Calculated properties

crystal & space group & system & functional & ΔE vs. the undeformed cell [meV atom⁻¹] & mean in-plane stress (negative in compression) [GPa] \\
\hline
tetragonal K$_{2}$TlTaSe$_{4}$ & I$\bar{4}$2m & -3.6% biaxial strain in the (001) plane, other dimensions held & GGA-PBEsol & 11.97 & -1.903 \\